First-principles data

crystal & space group & theory & remark & result \\
\hline
NbNiCo4 & F-43m, cubic & MACE-MPA-0 (machine-learned potential) & - & volume of the conventional unit cell (24 atoms) 291.2 Å³; volume per atom 12.13 Å³ \\
TlSiSe3 & R-3 & r2SCAN+rVV10 & - & volume of the conventional unit cell (hexagonal axes) 773.1 Å³; number of atoms in the cell 30 \\
CeU2O6 & P3m1, trigonal & r2SCAN+U & - & volume of the conventional unit cell 123.9 Å³; number of formula units Z 1 \\
SrCaMg4In2Sn2 & Amm2, orthorhombic & DFT (PBEsol) & - & volume of the conventional unit cell 533.7 Å³; number of formula units Z 2 \\
LiAgTiF6 & P321, trigonal & r2SCAN meta-GGA & - & volume of the conventional unit cell 354.0 Å³; number of atoms in the cell 27 \\
rutile WO2 & P42/mnm & DFT (PBE) & - & volume of the conventional unit cell 67.57 Å³; number of formula units Z 2 \\
YIrGa & Pnma, orthorhombic & r2SCAN meta-GGA & - & volume of the conventional unit cell 227.4 Å³; number of formula units Z 4 \\
KBiP2S6 & P21, monoclinic & r2SCAN meta-GGA & - & volume of the conventional unit cell 501.8 Å³; number of atoms in the cell 20 \\
W2RhCu & I4/mmm, tetragonal & SOGGA & - & volume of the conventional unit cell 111.9 Å³; number of atoms in the cell 8 \\
BaMg5P4 & P-3m1, trigonal & r2SCAN meta-GGA & - & volume of the conventional unit cell 221.9 Å³; number of atoms in the cell 10 \\
GdSn & Cmcm & r2SCAN meta-GGA & - & volume of the conventional unit cell 226.0 Å³; number of formula units Z 4; volume per atom 28.25 Å³ \\
NaMg2InSeS3 & Cm & DFT (PBEsol) & - & volume of the conventional unit cell (16 atoms) 403.4 Å³ \\
beta-cristobalite-like CO2 & - & r2SCAN meta-GGA & - & volume of the conventional unit cell 90.71 Å³; number of atoms in the cell 12 \\
TaNb2C3 & Immm, orthorhombic & r2SCAN meta-GGA & - & volume of the conventional unit cell (12 atoms) 134.5 Å³; volume per atom 11.21 Å³ \\
La2UN2 & P-3m1, trigonal & HSE06 hybrid DFT & - & volume of the conventional unit cell (Z = 1) 107.4 Å³ \\
CaMnSiO5 & C2/c, monoclinic & B3LYP & - & volume of the conventional unit cell 354.6 Å³; number of atoms in the cell 32; volume per atom 11.08 Å³ \\
LiC2Se2 & C2/m, monoclinic & DFT (PBEsol) & - & volume of the conventional unit cell 406.5 Å³; number of atoms in the cell 20; volume per atom 20.32 Å³ \\
Cd2Y6Ga3Si & I4mm, tetragonal & HSE12+SOC & - & volume of the conventional unit cell 566.8 Å³; number of atoms in the cell 24 \\
Cd4SnAs4 & P-43m, cubic & r2SCAN+rVV10 & - & volume of the conventional unit cell (Z = 1) 240.3 Å³ \\
Ca2PtAu & Amm2, orthorhombic & vdW-DF2 & - & volume of the conventional unit cell 207.2 Å³; number of formula units Z 2 \\
pyrite-type GeN2 & - & MS2 & - & volume of the conventional unit cell (Z = 4) 103.9 Å³; volume per atom 8.658 Å³ \\
TaMoReSe6 & Cm, monoclinic & r2SCAN+D3(BJ) & - & volume of the conventional unit cell 373.6 Å³; number of atoms in the cell 18; volume per atom 20.76 Å³ \\
MnCrO3 & Pbcn & r2SCAN meta-GGA & - & volume of the conventional unit cell (Z = 8) 397.2 Å³; volume per atom 9.930 Å³ \\
SiSe & C2/m & DFT-LDA & doubtful: it relaxed to a cell whose proportions differ from the given one's by over 8% & volume of the conventional unit cell (8 atoms) 196.3 Å³ \\
LiKSO4 & I-4, tetragonal & r2SCAN meta-GGA & - & volume of the conventional unit cell 220.5 Å³; number of formula units Z 2; volume per atom 15.75 Å³ \\
defect chalcopyrite CdAl2Se4 & I-4, tetragonal & PET-OMat-S (machine-learned potential) & - & volume of the conventional unit cell (Z = 2) 375.6 Å³; volume per atom 26.83 Å³ \\
TiAsCl & P3m1, trigonal & r2SCAN+rVV10 & - & volume of the conventional unit cell 64.61 Å³; number of formula units Z 1; volume per atom 21.54 Å³ \\
Mg2AgAu3Cd10 & Cm, monoclinic & r2SCAN meta-GGA & - & volume of the conventional unit cell (Z = 2) 648.8 Å³; volume per atom 20.27 Å³ \\
Pt & - & DFT (PBE) & - & volume of the conventional unit cell 62.80 Å³; number of atoms in the cell 4 \\
Ni3NbO6 & C2/c & r2SCAN+U & - & volume of the conventional unit cell (80 atoms) 837.6 Å³ \\
W3Li2 & I4/mmm, tetragonal & MACE-MPA-0 (machine-learned potential) & - & volume of the conventional unit cell (Z = 2) 159.5 Å³; volume per atom 15.95 Å³ \\
CuIn2AsSe2 & I-4m2, tetragonal & r2SCAN+SOC & - & volume of the conventional unit cell 310.6 Å³; number of atoms in the cell 12 \\